Computed values

hexagonal SrMgPH (No. 187) by r2SCAN meta-GGA (remark: doubtful: the cell's symmetry or starting geometry may have kept it from a lower structure) -> unit cell volume 73.89 Å³, number of formula units Z 1
tetragonal Gd4GeO4 (No. 87) by r2SCAN meta-GGA -> unit cell volume 330.8 Å³, number of atoms in the cell 18, volume per atom 18.38 Å³